DFT results

crystal; symmetry; system; functional; remark; result
FrLiPo; P4/nmm; -; r2SCAN+rVV10; -; heat capacity per unit mass at constant volume and 298 K 0.164 J g⁻¹ K⁻¹
Nd7O5(SeO3)4Cl3; P-1; -; r2SCAN; -; "neodymium 5d occupation number per atom 1.2; band center ε_5d − E_VBM of occupied Nd states -2.21 eV; selenium 4p occupation number per atom 2.1; band center ε_4p − E_VBM of occupied Se states -4.90 eV; chlorine 3p occupation number per atom 5.6; band center ε_3p − E_VBM of occupied Cl states -1.33 eV"
crystalline Mg/a-Al2O3; -; -; r2SCAN; a learned potential made the glass; "electrode work function (WF) after interface cleavage 3.735 eV; work of adhesion W_ad for rigid separation 1.249 J/m2"
RbNd2CuS4; Cmcm; -; HSE06; -; "electronic dielectric constant 5.44; refractive index n 2.33; Δn 0.191; sub-bandgap reflectance 0.160; α_e 28.9 Å³ per formula unit"
CuZn(110) on Mo-ended Mo3Si(110) (A15 structure); -; -; r2SCAN+rVV10; -; "interfacial work of separation 4.34 J/m2; work of adhesion (lesser of the work of separation and twice the metal surface energy) 3.23 J/m2; Young–Dupré contact angle 0 degrees; interface distance d_int 1.68 Å"
Hf2Si0.25Ga0.75; I4/mcm; random-alloy phase; r2SCAN; -; "mixing energy per atom (ΔE_mix) -0.3 meV per atom; interaction parameter of mixing Ω_mix -0.005 eV per shared site; crystal density 11.92 g/cm^3; deviation from Vegard's law, (V − V_Vegard)/V_Vegard 0.1 %"
Y2MgO4; P-3m1; -; r2SCAN; -; volume per atom 13 Å^3/atom
Ba4BiAsBr2; P2/m; -; r2SCAN+rVV10; -; calculated VBM–CBM gap 0.9 eV